Computed values

1. NiWO4 [P2/c, monoclinic], Ni(2p3/2) photoemission peak: r²SCAN+U core-level binding energy referenced to the VBM 856.19 eV